First-principles data

We ran DFT (r2SCAN) on orthorhombic Al3RhRu2 in Cmmm, No. 65 and found that its energy above hull is 7 meV/atom, its cohesive energy is 5.70 eV/atom, its states at Fermi level is 0.61 per eV per atom, its unenhanced Sommerfeld coefficient is 8.70 mJ/(mol K²) and its density is 8.08 g/cm³.
When Au8Ge in I4/mmm is calculated with DFT (r2SCAN), the energy above hull is 76 meV/atom, the cohesive energy is 3.40 eV/atom, the states at Fermi level is 0.34 per eV per atom, the unenhanced Sommerfeld coefficient is 7.29 mJ/(mol K²), the density is 17.26 g/cm³ and the formation energy with spin-orbit coupling is 0.078 eV/atom.
When cubic ZnIrCoNb in F-43m, No. 216 is calculated with DFT (r2SCAN), the energy above hull is 0.0 meV/atom, the cohesive energy is 5.33 eV/atom, the states at Fermi level is 0.33 per eV per atom, the unenhanced Sommerfeld coefficient is 3.12 mJ/(mol K²), the density is 11.99 g/cm³ and the formation energy with spin-orbit coupling is -0.388 eV/atom.
When MgCu5Zn7 in Imm2 is calculated with DFT (r2SCAN), the energy above hull is 26 meV/atom, the cohesive energy is 2.54 eV/atom, the states at Fermi level is 0.21 per eV per atom, the unenhanced Sommerfeld coefficient is 6.2 mJ/(mol K²) and the density is 7.49 g/cm³.
We ran DFT (r2SCAN) on Mg16ZnAl12 in Cm and found that its energy above hull is 8 meV/atom, its cohesive energy is 2.50 eV/atom, its states at Fermi level is 0.31 per eV per atom, its unenhanced Sommerfeld coefficient is 21.5 mJ/(mol K²) and its density is 2.29 g/cm³.
We ran DFT (r2SCAN) on CaPtSn2 in Cmcm and found that its energy above hull is 7 meV/atom, its cohesive energy is 4.34 eV/atom, its states at Fermi level is 0.29 per eV per atom, its unenhanced Sommerfeld coefficient is 2.72 mJ/(mol K²), its density is 8.48 g/cm³ and its formation energy with spin-orbit coupling is -0.752 eV/atom.
When Sr2LaAg2 in P4/mbm is calculated with DFT (r2SCAN), the energy above hull is 56 meV/atom, the cohesive energy is 2.83 eV/atom, the states at Fermi level is 0.89 per eV per atom, the unenhanced Sommerfeld coefficient is 10.45 mJ/(mol K²) and the density is 5.32 g/cm³.
We ran DFT (r2SCAN) on tetragonal Zn2ZrSb in I-4m2, No. 119 and found that its energy above hull is 86 meV/atom, its cohesive energy is 3.14 eV/atom, its states at Fermi level is 0.34 per eV per atom, its unenhanced Sommerfeld coefficient is 3.16 mJ/(mol K²), its density is 7.69 g/cm³ and its formation energy with spin-orbit coupling is -0.349 eV/atom.
We ran DFT (r2SCAN) on tetragonal PtFeMn6 in P4/mmm, No. 123 and found that its energy above hull is 45 meV/atom, its cohesive energy is 3.91 eV/atom, its states at Fermi level is 0.53 per eV per atom, its unenhanced Sommerfeld coefficient is 10.00 mJ/(mol K²), its density is 8.59 g/cm³ and its formation energy with spin-orbit coupling is -0.191 eV/atom.
When Nb14WGe in Cmmm is calculated with DFT (r2SCAN), the energy above hull is 40 meV/atom, the cohesive energy is 6.43 eV/atom, the states at Fermi level is 1.01 per eV per atom, the unenhanced Sommerfeld coefficient is 38.1 mJ/(mol K²), the density is 9.16 g/cm³ and the formation energy with spin-orbit coupling is -0.061 eV/atom.
We ran DFT (r2SCAN) on orthorhombic InRuSc in Cmcm, No. 63 and found that its energy above hull is 20 meV/atom, its cohesive energy is 4.73 eV/atom, its states at Fermi level is 0.20 per eV per atom, its unenhanced Sommerfeld coefficient is 1.38 mJ/(mol K²) and its density is 7.77 g/cm³.
We ran DFT (r2SCAN) on orthorhombic GaEr in Cmcm, No. 63 and found that its energy above hull is 0.0 meV/atom, its states at Fermi level is 0.54 per eV per atom, its unenhanced Sommerfeld coefficient is 2.54 mJ/(mol K²), its density is 8.59 g/cm³ and its net moment without 4f moments is 0.22 μB per formula unit.
When MnCu3Au3 in P63/m is calculated with DFT (r2SCAN), the energy above hull is 97 meV/atom, the cohesive energy is 3.65 eV/atom, the states at Fermi level is 0.31 per eV per atom, the unenhanced Sommerfeld coefficient is 5.18 mJ/(mol K²), the density is 13.37 g/cm³ and the formation energy with spin-orbit coupling is -0.065 eV/atom.
When Ba2ScTeO6 in Fm-3m is calculated with DFT (r2SCAN), the energy above hull is 93 meV/atom, the cohesive energy is 5.41 eV/atom, the states at Fermi level is 0.29 per eV per atom, the unenhanced Sommerfeld coefficient is 6.7 mJ/(mol K²), the density is 6.25 g/cm³ and the formation energy with spin-orbit coupling is -2.657 eV/atom.
When tetragonal CoTbSi in P4/nmm, No. 129 is calculated with DFT (r2SCAN), the energy above hull is 0.0 meV/atom, the states at Fermi level is 0.41 per eV per atom, the unenhanced Sommerfeld coefficient is 2.91 mJ/(mol K²), the density is 7.74 g/cm³ and the net moment without 4f moments is 0.00 μB per formula unit.
When monoclinic AlGa6Zn in C2/m, No. 12 is calculated with DFT (r2SCAN), the energy above hull is 94 meV/atom, the cohesive energy is 2.67 eV/atom, the states at Fermi level is 0.33 per eV per atom, the unenhanced Sommerfeld coefficient is 6.24 mJ/(mol K²) and the density is 5.93 g/cm³.
When orthorhombic BiTiHf in Pnma, No. 62 is calculated with DFT (r2SCAN), the energy above hull is 28 meV/atom, the cohesive energy is 4.64 eV/atom, the states at Fermi level is 0.54 per eV per atom, the unenhanced Sommerfeld coefficient is 3.81 mJ/(mol K²), the density is 11.21 g/cm³ and the formation energy with spin-orbit coupling is -0.170 eV/atom.
We ran r²SCAN+rVV10 on monoclinic VCeKS4 in P2_1/m, No. 11 and found that its energy above hull is 78 meV/atom, its cohesive energy is 4.85 eV/atom, its states at Fermi level is 0.32 per eV per atom, its unenhanced Sommerfeld coefficient is 5.18 mJ/(mol K²) and its density is 3.37 g/cm³.
We ran DFT (r2SCAN) on rhombohedral ScBiS2 in R-3m, No. 166 and found that its energy above hull is 50 meV/atom, its cohesive energy is 4.47 eV/atom, its states at Fermi level is 0.14 per eV per atom, its unenhanced Sommerfeld coefficient is 1.32 mJ/(mol K²), its density is 5.34 g/cm³ and its formation energy with spin-orbit coupling is -1.400 eV/atom.
When orthorhombic Pt2Sr3Si2 in Immm, No. 71 is calculated with DFT (r2SCAN), the energy above hull is 115 meV/atom, the cohesive energy is 4.56 eV/atom, the states at Fermi level is 0.65 per eV per atom, the unenhanced Sommerfeld coefficient is 10.64 mJ/(mol K²), the density is 6.52 g/cm³ and the formation energy with spin-orbit coupling is -0.822 eV/atom.
We ran DFT (r2SCAN) on orthorhombic Ru3Mn5 in Cmmm, No. 65 and found that its energy above hull is 2 meV/atom, its cohesive energy is 4.51 eV/atom, its states at Fermi level is 0.61 per eV per atom, its unenhanced Sommerfeld coefficient is 11.52 mJ/(mol K²) and its density is 8.87 g/cm³.
We ran DFT (r2SCAN) on orthorhombic Rh6NiMo5 in Immm, No. 71 and found that its energy above hull is 53 meV/atom, its cohesive energy is 5.60 eV/atom, its states at Fermi level is 0.64 per eV per atom, its unenhanced Sommerfeld coefficient is 18.2 mJ/(mol K²) and its density is 11.32 g/cm³.
When orthorhombic Pu2NiNaS4 in Cmcm, No. 63 is calculated with DFT (r2SCAN), the energy above hull is 61 meV/atom, the cohesive energy is 4.66 eV/atom, the states at Fermi level is 0.40 per eV per atom, the unenhanced Sommerfeld coefficient is 7.52 mJ/(mol K²), the density is 6.48 g/cm³ and the formation energy with spin-orbit coupling is -1.642 eV/atom.
When orthorhombic Ga5Rh6Sc in Cmmm, No. 65 is calculated with DFT (r2SCAN), the energy above hull is 0.0 meV/atom, the cohesive energy is 5.08 eV/atom, the states at Fermi level is 0.31 per eV per atom, the unenhanced Sommerfeld coefficient is 8.8 mJ/(mol K²) and the density is 10.04 g/cm³.
When TiPd2 in I4/mmm is calculated with DFT (r2SCAN), the energy above hull is 0.0 meV/atom, the cohesive energy is 4.94 eV/atom, the states at Fermi level is 0.65 per eV per atom, the unenhanced Sommerfeld coefficient is 4.62 mJ/(mol K²) and the density is 9.48 g/cm³.
We ran DFT (r2SCAN) on antiperovskite ZnMn3N and found that its energy above hull is 0.0 meV/atom, its cohesive energy is 3.56 eV/atom, its states at Fermi level is 0.37 per eV per atom, its unenhanced Sommerfeld coefficient is 4.40 mJ/(mol K²) and its density is 6.62 g/cm³.
When C14 Mg2Sr in P6_3/mmc, No. 194 is calculated with DFT (r2SCAN), the energy above hull is 0.0 meV/atom, the cohesive energy is 1.85 eV/atom, the states at Fermi level is 0.67 per eV per atom, the unenhanced Sommerfeld coefficient is 4.71 mJ/(mol K²) and the density is 2.40 g/cm³.
When orthorhombic In5Ag5Sr2 in Pmmm, No. 47 is calculated with DFT (r2SCAN), the energy above hull is 26 meV/atom, the cohesive energy is 2.80 eV/atom, the states at Fermi level is 0.39 per eV per atom, the unenhanced Sommerfeld coefficient is 11.0 mJ/(mol K²) and the density is 7.47 g/cm³.
We ran DFT (r2SCAN) on Ni2Rh2Zn3 in C2/m and found that its energy above hull is 109 meV/atom, its cohesive energy is 3.74 eV/atom, its states at Fermi level is 0.61 per eV per atom, its unenhanced Sommerfeld coefficient is 10.15 mJ/(mol K²) and its density is 9.82 g/cm³.
We ran DFT (r2SCAN) on SrAg4As2 in R-3m and found that its energy above hull is 24 meV/atom, its cohesive energy is 3.10 eV/atom, its states at Fermi level is 0.08 per eV per atom, its unenhanced Sommerfeld coefficient is 1.33 mJ/(mol K²) and its density is 7.56 g/cm³.
When orthorhombic Zn5Y6Si in Cmmm, No. 65 is calculated with DFT (r2SCAN), the energy above hull is 42 meV/atom, the cohesive energy is 3.51 eV/atom, the states at Fermi level is 0.80 per eV per atom, the unenhanced Sommerfeld coefficient is 22.6 mJ/(mol K²) and the density is 5.49 g/cm³.
We ran DFT (r2SCAN) on tetragonal PtTiZr2N in P4/mmm, No. 123 and found that its energy above hull is 87 meV/atom, its cohesive energy is 6.58 eV/atom, its states at Fermi level is 0.58 per eV per atom, its unenhanced Sommerfeld coefficient is 6.80 mJ/(mol K²), its density is 9.12 g/cm³ and its formation energy with spin-orbit coupling is -1.271 eV/atom.